GGA-PBEsol gives Ir₂Co₂PdAl₅ (C2/m) a volume of 13 Å³ per atom.

r²SCAN gives Sc6As2P3Te (C2/m) an elastic stiffness constant C11 of 202 GPa, an elastic stiffness constant C12 of 37.2 GPa, an elastic stiffness constant C13 of 40.4 GPa, an elastic stiffness constant C22 of 174 GPa, an elastic stiffness constant C23 of 67.5 GPa and an elastic stiffness constant C33 of 170 GPa.

r2SCAN + spin-orbit coupling gives valence-band holes in ZnGa₂SeS₃ (P1) a maximum PF/τ at 300 K of 15 ×10¹⁰ W/(m K² s), a maximum PF/τ at 600 K of 43 ×10¹⁰ W/(m K² s) and a maximum PF/τ at 900 K of 63 ×10¹⁰ W/(m K² s).

r²SCAN predicts that the (010) face of Ca₂ScSbO₆ (P2₁/c) (terminated by 2 O, with Ca beneath) has a theoretical Eg(surface) of 2.92 eV.

r2SCAN with hybrid band edges predicts that the 4H-SiC–a-GeMgO₃ interface (remark: a learned potential made the glass; this method failed a lab check: barrier for electrons) has a conduction band offset (CBO, barrier for electrons) of -0.152 eV.

r²SCAN gives Ti₆ON₂ (P-31m) a G of 104 GPa and a Young's modulus of elasticity of 265 GPa.

r2SCAN+rVV10 predicts that AuBi₃ (P2₁/m) has a reflectance at 450 nm of 73 %, a reflectance at 550 nm of 73 %, a reflectance at 633 nm of 75 % and a reflectance at 650 nm of 75 %.

r2SCAN + spin-orbit coupling gives Ba₂Cu₂HfS₅ (C2/m) (remark: The undoped crystal's own electrons and holes change the coefficient by 10 μV/K or more up to 10¹⁹ per cm³ at 600 K and up to 10²⁰ at 900 K, and the second set's often at heavier doping and lower temperature too. Those values, of which some even have their sign reversed, hang on the gap, and on giving electrons and holes the same relaxation time. r2SCAN usually makes a gap too narrow. HSE06 gives these bands a gap of 1.07 eV) an intrinsic electrical conductivity divided by the relaxation time at 300 K of 0.00056 ×10¹⁸ per Ω m s, an intrinsic electrical conductivity divided by the relaxation time at 600 K of 0.084 ×10¹⁸ per Ω m s and an intrinsic electrical conductivity divided by the relaxation time at 900 K of 0.60 ×10¹⁸ per Ω m s.

r²SCAN predicts that CuScOTe (P4/nmm) has a theoretical SOC-corrected minimum direct gap of 0.95 eV.

r2SCAN+rVV10 gives Ba₆As₂I₃Cl (C2/m) an I 5p orbital occupancy per atom of 5.7, an occupied I 5p band center relative to the Fermi level of -5.50 eV, a Cl 3p orbital occupancy per atom of 5.8 and an occupied Cl 3p band center relative to the Fermi level of -6.76 eV.

r2SCAN+rVV10 predicts that La₈SiAs₃Te₄ (R-3m) has a ratio of absorption cross-section to particle volume for a small sphere suspended in water at wavelengths of 400 to 700 nm of 9.8 μm²/μm³ and a ratio of absorption cross-section to particle volume for a small sphere suspended in water at wavelengths of 700 to 1350 nm of 12 μm²/μm³.

r²SCAN gives AgIrTeO6 (P-31c) (at 600 K) a phonon thermal conductivity (κph) of 2.8 W m-1 K-1, a lattice thermal conductivity κ_pure of isotopically pure material of 2.8 W m-1 K-1, a phonon thermal conductivity for a grain size of 100 nm of 2.3 W m-1 K-1, a thermal diffusivity due to phonons of 0.95 mm²/s, a CV per unit volume of 2.99 MJ/(m³ K) and a heat-capacity-weighted relative anharmonic linewidth (% of phonon frequency) of 4.3.